Simulation summary

crystal & space group & theory & unit cell volume [Å³] & number of atoms in the cell \\
\hline
NiO2F2 & P-1 & r2SCAN+rVV10 & 107.6 & 10 \\